First-principles data

Formula, Space group, Theory, Longest distance from Pd to its first shell of neighbours [Å]
Ag3Pd3InSb, Imm2, r²SCAN, 3.394